Calculated properties

Within DFT (r2SCAN), Ca2ScHfP4 (space group P2/m) is found to have a NN Hf–P separation of 2.64 Å, a NN Sc–P separation of 2.67 Å and a NN Ca–P separation of 2.87 Å.

Within DFT (r2SCAN), the calcium manganese iridium germanide Ca2MnIr3Ge4 (space group P-4m2, tetragonal) is found to have a NN Ir–Ge separation of 2.47 Å, a NN Mn–Ge separation of 2.53 Å and a NN Ca–Ge separation of 3.17 Å.

Within DFT (r2SCAN), Ta2VIr (space group Fm-3m) is found to have a NN Ta–Ir separation of 2.73 Å and a NN Ta–V separation of 2.73 Å.

intermetallic Sc2NiPtBi2 (space group Pm, monoclinic) was studied in DFT (r2SCAN), where its NN Ni–Bi separation equals 2.67 Å, its NN Sc–Ni separation equals 2.70 Å, its NN Sc–Pt separation equals 2.74 Å and its NN Pt–Bi separation equals 2.77 Å.

Within DFT (r2SCAN), the hafnium iron ruthenium germanide HfFeRuGe (space group F-43m, cubic) is found to have a NN Fe–Ge separation of 2.64 Å, a NN Hf–Fe separation of 2.64 Å and a NN Hf–Ru separation of 2.64 Å.